Simulation summary

MgCd2FeSn2O8 (Pmc2_1, orthorhombic) was studied in r2SCAN+U, where its magnetic moment per formula unit equals 0.00 μB.

NiIn (Cmcm) was studied in DFT (r2SCAN), where its magnetic moment per formula unit equals 0.00 μB.

Within hybrid DFT (HSE06), Cu4MgS3 (P-43m, cubic) is found to have a magnetic moment per formula unit of 0.50 μB.

Within DFT (r2SCAN), Mn3Co4Ge (R-3m, rhombohedral) is found to have a magnetic moment per formula unit of 13.01 μB.

Within r2SCAN+rVV10, Pt2IrO6 (P-31m, trigonal) is found to have a magnetic moment per formula unit of 0.00 μB.

Within DFT (PBEsol), CoAg2Cu2 (R3m, rhombohedral) (remark: another spin order may be lower) is found to have a magnetic moment per formula unit of 1.62 μB.

InGaN2 (I-42d) was studied in r2SCAN+rVV10, where its magnetic moment per formula unit equals 0.00 μB.

Within DFT (r2SCAN), Cs2PbPuO6 (C2/m, monoclinic) is found to have a magnetic moment per formula unit of 0.00 μB.